orthorhombic Ag3PSe4 in Pmn21, orthorhombic, Sr_Ag center, Wyckoff 2a (0, 0.16, 0), at the chemical potential limit that most favors the defect by r2SCAN with HSE06 band edges => formation energy with Fermi level at valence band top (charge +1) 0.61 eV, formation energy with Fermi level at valence band top (charge 0) 1.95 eV, formation energy with Fermi level at valence band top (charge -1) 2.91 eV